Q: What does PET-OMat-S (machine-learned potential) give for intermetallic Y2Co2In (P4/mbm, no. 127)?
A: The volume of the unit cell (Z = 2) is 200.0 Å³.

Task: estimate the DFT (PBEsol) result for MnBiAsO5 (P-1, no. 2).
Answer: unit-cell volume (16 atoms) 218.9 Å³

Task: estimate the DFT (PBEsol) result for W.
Answer: volume of the conventional unit cell (2 atoms) 31.47 Å³

Task: estimate the DFT (PBEsol) result for magnesium iron oxide (Mg7FeO8) (P4/mmm, no. 123).
Answer: conventional cell volume (16 atoms) 149.9 Å³

Q: What does SevenNet-0 (machine-learned potential) give for intermetallic Fe6Pt5Ni (Immm, no. 71)?
A: The unit cell volume is 323.3 Å³ and the number of formula units Z is 2.

Task: estimate the vdW-DF-cx result for intermetallic Nb6IrPt (Pm-3, no. 200).
Answer: volume of the conventional unit cell 135.3 Å³ and number of atoms in the cell 8

Q: What does PET-OMat-S (machine-learned potential) give for nickel aluminum gallium silicide (Ni18Al4GaSi) (I4/mmm, no. 139)?
A: The cell volume V (Z = 2) is 536.2 Å³.

Task: estimate the r²SCAN+rVV10 result for neodymium bismuth oxide (Nd3Bi2O2) (I4/mmm, no. 139).
Answer: cell volume 346.5 Å³ and number of atoms in the cell 14

Q: What does TM give for ZnAl2SnN4 (I-4)?
A: The cell volume (16 atoms) is 189.0 Å³.

Task: estimate the PET-OMat-S (machine-learned potential) result for Cd3Hg2SeTe4 (R3m, no. 160).
Answer: conventional cell volume (hexagonal axes) 1058 Å³, number of atoms in the cell 30 and volume per atom 35.26 Å³

Q: What does DFT (PBEsol) give for copper cobalt tin selenide (CuCoSnSe4) (Imma, no. 74)?
A: The unit cell volume is 569.3 Å³ and the number of formula units Z is 4.

Q: What does r2SCAN meta-GGA give for NaBaH3 (R-3c)?
A: The cell volume V (hexagonal axes) is 474.9 Å³ and the number of atoms in the cell is 30.

Task: estimate the r2SCAN meta-GGA result for intermetallic LaNiPb (P63/mmc, no. 194).
Answer: cell volume 149.3 Å³, number of atoms in the cell 6 and volume per atom 24.88 Å³

Task: estimate the r2SCAN meta-GGA result for sodium gallium chloride (Na4GaCl5) (C2/m, no. 12).
Answer: unit cell volume 464.8 Å³, number of formula units Z 2 and volume per atom 23.24 Å³

Q: What does r2SCAN meta-GGA give for L12 PtCu3?
A: The conventional cell volume is 50.00 Å³ and the number of atoms in the cell is 4.

Task: estimate the DFT (PBEsol) result for intermetallic TiCoNiAl5 (I4mm, no. 107).
Answer: unit cell volume (Z = 2) 216.2 Å³

Q: What does PET-MAD-S 1.6 (machine-learned potential) give for ordered W0.75Mo0.25O3 (P4mm, no. 99)?
A: The unit cell volume is 223.8 Å³, the number of atoms in the cell is 16 and the volume per atom is 13.99 Å³.

Task: estimate the r2SCAN meta-GGA result for Sr2PdGa3Ge4 (P-4m2).
Answer: cell volume V (Z = 1) 210.1 Å³

Task: estimate the r²SCAN+U result for vanadium oxide (VO) (P-6m2, no. 187).
Answer: unit-cell volume 161.0 Å³ and number of atoms in the cell 16

Task: estimate the r²SCAN+rVV10 result for Rb2AuBi (Cmcm).
Answer: conventional cell volume 613.8 Å³, number of formula units Z 4 and volume per atom 38.36 Å³

Task: estimate the MACE-MPA-0 (machine-learned potential) result for ordered Ge0.5Si0.5O2 (P21, no. 4).
Answer: volume of the conventional unit cell (12 atoms) 190.4 Å³ and volume per atom 15.87 Å³

Task: estimate the r2SCAN meta-GGA result for titanium aluminum germanide (Ti4AlGe7) (I-4m2, no. 119).
Answer: cell volume 381.8 Å³ and number of atoms in the cell 24

Task: estimate the DFT (PBEsol) result for intermetallic SrYAl4 (I-4m2, no. 119).
Answer: unit cell volume 289.1 Å³ and number of atoms in the cell 12

Task: estimate the r2SCAN meta-GGA result for Sc5Sb4Te (I4/m, no. 87).
Answer: unit cell volume (20 atoms) 510.7 Å³